DFT results

1. fcc Zr: EAM (force field) structural energy difference ΔE relative to the hcp phase 54.31 meV per atom